{"formula": "MgZr4In", "sg": "Cmmm", "xc": "DFT (r2SCAN)", "width of the hyperbolic region [eV]": 0.00, "average interband ε₂ between 800 and 2500 nm": 37}
{"formula": "Mg3Ga4Al7", "sg": "C2/m", "xc": "DFT (r2SCAN)", "width of the hyperbolic region [eV]": 0.00, "average interband ε₂ between 800 and 2500 nm": 80}